Formula  Space group  System  Theory  Magnetic-ion contribution to the states at the poorer edge of the DMFT gap (0 if there is no gap or a wide band sets it) [%]
Ti$_4$ZnGa$_5$  P4/m  double counting: fixed, bands: r2scan, kelvin: 600  r2SCAN+DMFT at 600 K with a fixed double counting  0.00
Ti$_4$O$_5$  I4/m  double counting: following, kelvin: 600  r2SCAN+DMFT at 600 K  0.00
Mn$_2$FeB$_2$  P4/mbm  -  r2SCAN+DMFT at 600 K with a fixed double counting  0.00
kotulskite (PdTe)  P6$_3$/mmc  -  PBEsol+DMFT at 600 K with a fixed double counting  0.00